crystal, symmetry, case, theory, remark, result
K2LaSmSe4, "P2/m, no. 10", -, r2SCAN+rVV10 shifted to the HSE06 gap, -, "n(589 nm, E ⊥ ab) 2.30; RI at 589 nm (along b) 2.49; index of refraction for a-polarized light (589 nm) 2.49"
Li4Ni5O10, P-1, -, r2SCAN+U, -, nearest-neighbour bond length d(Ni–O) 1.86 Å; nearest-neighbour bond length d(Li–O) 2.01 Å
MgCu2SnTe3Se, "Cm, no. 8", -, HSEsol, -, calculated band gap E_g 0.95 eV
Pt(SO4)2, "P21/c, no. 14", -, r2SCAN+rVV10, -, magnitude of the spin contribution to the platinum magnetic moment in the presence of SOC 0.18 Bohr magnetons; total spin moment (SOC included) 0.92 μB per formula unit
Ag2MnGaS4, "I-4, no. 82", -, r²SCAN, -, bulk resistivity times mean free path along the axis where the product is largest 47.9 ×10⁻¹⁶ Ω m²; spin polarization P of the electric current 100 %
interface between TaC and GaAs(110), -, -, r2SCAN with HSE06 band edges, this method failed a lab check: a barrier's change between two contacts on one III–V crystal; this method failed a lab check: a barrier's change between two nitrides or other such compounds on Si or Ge, n-type SBH 0.17 eV; p-type SBH 1.05 eV
Th2Pd, "I4/mcm, no. 140", -, r²SCAN, -, Δ_SC 0.28 meV; superconducting gap spread 40 %; London penetration length 66 nm; superconducting coherence length 180 nm; electronic specific heat coefficient γ including electron-phonon enhancement 11 mJ/(K² mol of formula units); spin-summed Fermi-level DOS 0.92 per eV per atom
hexagonal MnCoGe, "P63/mmc, no. 194", -, PET-OMat-S (machine-learned potential), -, lowest ω_opt(Γ) (< 0 if imaginary) 109.5 cm^-1
Am, "Fm-3m, no. 225", -, r²SCAN, -, total DOS at the Fermi energy calculated with SOC 1.68 per eV per atom
Au3AsSe4, "P-43m, no. 215", -, SCAN, -, volume per atom 21.8 Å^3/atom
Mg(HSeO3)2, "P21/c, no. 14", -, r²SCAN, -, dE_g/dT at 300 K -1.18 meV/K; zero-point renormalisation (ZPR) of E_g -781 meV; E_g(300 K) − E_g(static lattice) -988 meV; temperature-induced bandgap shift from 0 K to 300 K -207 meV; average electronic permittivity ε_el 2.90
TiSnF6, "P1, no. 1", -, r²SCAN, -, shear modulus 12 GPa; modulus of elasticity 28 GPa
Ca2GaGeN, "P21/m, no. 11", -, r2SCAN with spin–orbit coupling, "The undoped crystal's own electrons and holes change the coefficient by 10 μV/K or more up to 10¹⁹ per cm³ at 300 K, up to 10¹⁹ at 600 K and up to 10²⁰ at 900 K, and the second set's often at heavier doping and lower temperature too. Those values hang on the gap, and on giving electrons and holes the same relaxation time. r2SCAN usually makes a gap too narrow. HSE06 gives these bands a gap of 0.42 eV", "S (undoped, τ ∝ 1/DOS, 300 K) 231 μV/K; S (undoped, τ ∝ 1/DOS, 600 K) 155 μV/K; S (undoped, τ ∝ 1/DOS, 900 K) 130 μV/K"
Er4Pt9Al24, "P-1, no. 2", -, r²SCAN, -, total DOS at the Fermi energy calculated with SOC 0.17 per eV per atom
Al2Sn2Se3S, "Fmm2, no. 42", "-4.5% uniaxial strain along [010], other dimensions held", HSE06, -, calculated band gap E_g 0.00 eV
TiNb4Te2Se6, P63/mmc, -, GGA-PBEsol, -, shear modulus 57 GPa; modulus of elasticity 140 GPa